DFT results

InNbO4 (P2/c); LDA; ΔH_f -2.59 eV/atom
Ba2La2O2Se3 (C2/m); PBEsol; electron effective mass 0.62 m₀